{"formula": "AlCr₄Te₈", "sg": "F4̄3m", "xc": "HSE06", "theoretical VBM–CBM gap [eV]": 0.00}
{"formula": "sibirskite (CaBO₂(OH))", "xc": "r²SCAN", "⟨q_Bader⟩(Ca) [e]": 1.64, "⟨q_Bader⟩(H) [e]": 0.63, "⟨q_Bader⟩(B) [e]": 2.41, "⟨q_Bader⟩(O) [e]": -1.56}
{"formula": "zinc-blende ZnSe", "sg": "F-43m", "case": "+1% biaxial strain in the (110) plane", "xc": "LDA", "theoretical direct gap Eg,dir [eV]": 1.167, "lab value": "unstrained ZnSe (F-43m): band gap 2.8 eV (bulk)"}
{"formula": "Cs₄RbAu₅", "sg": "Cmcm", "xc": "r²SCAN", "crystal density [g/cm3]": 6.77, "energy above the convex hull of competing phases [meV/atom]": 1, "cohesive energy [eV/atom]": 2.41}
{"formula": "CuScOSe", "sg": "P4/nmm", "case": "(001) surface, ending in half a plane of Cu over Se, from the bulk band edges", "xc": "HSE06", "conduction band minimum below the vacuum level [eV]": 3.27}
{"formula": "C₈H₉NO", "sg": "P1̄", "xc": "vdW-DF3-opt1", "theoretical direct gap Eg,dir [eV]": 3.414}
{"formula": "LaSb₃Te₆", "sg": "P2₁/m", "case": "Sb self-interstitial (Sbᵢ), under the most favorable growth conditions for the defect", "xc": "r2SCAN+rVV10 with HSE06 band edges", "remark": "further charges may be stable", "E_form (EF at midgap) [eV]": 1.48}
{"formula": "K₃MnPu₂Se₆", "sg": "C2/m", "xc": "r2SCAN+rVV10", "main component Vzz of the EFG tensor at Mn [×10²¹ V/m²]": 0.69, "ηQ(Mn)": 0.27, "magnitude of the Mn quadrupole coupling constant [MHz]": 5.48, "highest ν_NQR(Mn) [MHz]": 1.62}